First-principles data

| formula | symmetry | theory | cell volume [Å³] | number of formula units Z |
|---|---|---|---|---|
| ErRh3B2 | P6/mmm | r2SCAN meta-GGA | 77.64 | 1 |